Computed values

| Compound | Symmetry | Functional | States at the Fermi level [per eV per atom] |
|---|---|---|---|
| Sc4SiN2S | P-6m2 | r2SCAN meta-GGA | 0.28 |
| BPd4Sr | Pnma | r2SCAN meta-GGA | 0.27 |
| In8Se | I4/mmm | r2SCAN meta-GGA | 0.45 |
| Hf2PPd8 | Immm | r2SCAN meta-GGA | 0.25 |
| Cu2GaSe3 | Imm2 | r2SCAN meta-GGA | 0.50 |
| IrNiRhV | Pmmm | r2SCAN meta-GGA | 0.61 |
| La2Cu3 | Cmce | r2SCAN meta-GGA | 0.70 |
| Co3GaZr3 | Cmcm | r2SCAN meta-GGA | 0.68 |
| Ga2Pd4Y | P42/mnm | r2SCAN meta-GGA | 0.35 |
| CaPt6B4 | P-3m1 | r2SCAN meta-GGA | 0.28 |
| AlCu6In | Pmm2 | r2SCAN meta-GGA | 0.31 |
| AlIr2Sr2 | C2/c | r2SCAN meta-GGA | 0.41 |